First-principles data

Ga2Al3As4Sb [R3m] by DFT (PBEsol) → unit cell volume (hexagonal axes) 719.4 Å³, number of atoms in the cell 30
WTeO6 [No. 148] by DFT (r2SCAN) → volume of the unit cell (hexagonal axes, 24 atoms) 291.8 Å³